monoclinic GeSiO₄ (space group C2) was studied in SevenNet-l3i5+D3(BJ) (machine-learned potential), where its unit-cell volume (24 atoms) equals 367.9 Å³.
triclinic WYSrBaO₆ (space group P1̄) was studied in r²SCAN, where its unit-cell volume equals 288.4 Å³ and its number of formula units Z equals 2.
Within SevenNet-0 (machine-learned potential), ScB2 (space group Cmmm) is found to have a unit-cell volume (6 atoms) of 60.48 Å³.
LaTi2Al4 (space group I4/mmm) was studied in HISS+SOC, where its unit-cell volume (Z = 2) equals 269.2 Å³.
ZnTl2SnAs4 (space group I-42m) was studied in DFT-LDA, where its unit-cell volume equals 429.5 Å³, its number of atoms in the cell equals 16 and its volume per atom equals 26.84 Å³.
Within GGA-PBE, tetragonal SnTiSe₄ (space group I4̄m2) is found to have a unit-cell volume of 345.3 Å³, a number of atoms in the cell of 12 and a volume per atom of 28.77 Å³.
Within DFT-LDA, cubic PbRbBr₃ (space group Pm3̄m) is found to have a unit-cell volume of 190.6 Å³ and a number of atoms in the cell of 5.
monoclinic Ga₂InP₃ (space group Cc) was studied in PET-OMAD-S (machine-learned potential), where its unit-cell volume equals 521.9 Å³ and its number of formula units Z equals 4.
Within DFT-LDA, orthorhombic SnGe₂O₆ (space group C222) is found to have a unit-cell volume of 321.4 Å³ and a number of formula units Z of 2.
monoclinic Pb₃Si₃N₈ (space group C2) was studied in PET-MAD-S 1.6 (machine-learned potential), where its unit-cell volume (Z = 2) equals 365.3 Å³.
Within MACE-MPA-0 (machine-learned potential), tetragonal Ta₂ScRb₂O₈ (space group P4/mmm) is found to have a unit-cell volume (Z = 1) of 214.8 Å³ and a volume per atom of 16.52 Å³.
Within r²SCAN, orthorhombic ZnTaScAs (space group Pmmn) is found to have a unit-cell volume (Z = 2) of 149.3 Å³.
Within PET-OMAD-S (machine-learned potential), Mg2Zn3S5 (space group Imm2) is found to have a unit-cell volume of 409.8 Å³, a number of formula units Z of 2 and a volume per atom of 20.49 Å³.
Within r²SCAN, kyanite (Al₂SiO₅) is found to have a unit-cell volume of 293.4 Å³ and a number of atoms in the cell of 32.
Within r²SCAN, PdZn2Al (space group P4/mmm) is found to have a unit-cell volume (4 atoms) of 56.36 Å³.
hexagonal SnFe₂Ge (space group P6̄m2) was studied in GGA-PBEsol, where its unit-cell volume equals 185.2 Å³, its number of formula units Z equals 3 and its volume per atom equals 15.43 Å³.
tetragonal V₄ScZr₃Ge₄ (space group I4mm) was studied in GGA-PBEsol, where its unit-cell volume equals 394.5 Å³ and its number of atoms in the cell equals 24.
Within GGA-PBE, K2Mo3O10 (space group C2/c) is found to have a unit-cell volume of 1061 Å³ and a number of atoms in the cell of 60.
Within PET-MAD-S 1.6 (machine-learned potential), rhombohedral BiRh₂Zr₂Sb (space group R3m) is found to have a unit-cell volume (hexagonal axes, 18 atoms) of 384.0 Å³.
Within r²SCAN, tetragonal WZr₈Hf₇O₃₂ (space group I4̄2m) is found to have a unit-cell volume of 1068 Å³, a number of atoms in the cell of 96 and a volume per atom of 11.12 Å³.
Within r2SCAN+U+rVV10, Cr3MoO6 (space group R3) is found to have a unit-cell volume (hexagonal axes) of 305.7 Å³ and a number of atoms in the cell of 30.
cubic CrBiBa₂O₆ (space group Fm3̄m) was studied in r2SCAN+rVV10, where its unit-cell volume (Z = 4) equals 549.2 Å³.
Within r²SCAN, hexagonal TcTiSi (space group P6̄2m) is found to have a unit-cell volume of 127.7 Å³, a number of formula units Z of 3 and a volume per atom of 14.19 Å³.
Within r²SCAN, rhombohedral Zn₇Mg₂Sr₃ (space group R3̄m) is found to have a unit-cell volume (hexagonal axes) of 781.2 Å³ and a number of atoms in the cell of 36.
orthorhombic Ga₂In₃As₅ (space group Imm2) was studied in GGA-PBEsol, where its unit-cell volume equals 517.4 Å³ and its number of formula units Z equals 2.
triclinic NiCoPd₂Sb₈ (space group P1̄) was studied in HSE, where its unit-cell volume (12 atoms) equals 255.7 Å³ and its volume per atom equals 21.31 Å³.
Within r2SCAN+SOC, CuHg2AlTe4 (space group I-42m) is found to have a unit-cell volume of 496.5 Å³, a number of atoms in the cell of 16 and a volume per atom of 31.03 Å³.
Within TPSS, tetragonal Al₃PtCu₂ (space group P4/mmm) is found to have a unit-cell volume of 82.01 Å³ and a number of formula units Z of 1.
hexagonal HgO (space group P6₃mc) was studied in MACE-MPA-0 (machine-learned potential) (remark: doubtful: it relaxed to a cell whose proportions differ from the given one's by over 8%), where its unit-cell volume equals 149.6 Å³ and its number of formula units Z equals 4.
orthorhombic PtCo (space group Pnma) was studied in GGA-PBE, where its unit-cell volume equals 108.2 Å³ and its number of atoms in the cell equals 8.
Within GGA-PBEsol, Sc2IrCu (space group Fm-3m) is found to have a unit-cell volume (16 atoms) of 261.5 Å³.
cubic ZnCuNiZr (space group F4̄3m) was studied in r2SCAN+rVV10, where its unit-cell volume equals 225.7 Å³ and its number of atoms in the cell equals 16.